First-principles data

compound; space group; case; theory; result
NbGa (101); I4₁/amd; film thickness 10.7 Å; r²SCAN+SOC; workfunction 4.0 eV
Hf5RuRh4; P4/mmm; -; r²SCAN; "modulus of rigidity 37.0 GPa; E-modulus 104 GPa; Poisson's coefficient ν 0.41; calculated density 13.6 g/cm³; incompressibility K 194 GPa; universal anisotropy 2.7"